Computed values

Ca3Pd2Pt [Cmmm] | r²SCAN | average QTAIM atomic volume of Ca: 13.1 Å^3 | average QTAIM atomic volume of Pd: 28.6 Å^3 | average QTAIM atomic volume of Pt: 30.9 Å^3
Ga8 Ni1 Sc2 [P4/mmm, tetragonal] | r²SCAN | average QTAIM atomic volume of Sc: 11.1 Å^3 | average QTAIM atomic volume of Ni: 13.7 Å^3 | average QTAIM atomic volume of Ga: 17.9 Å^3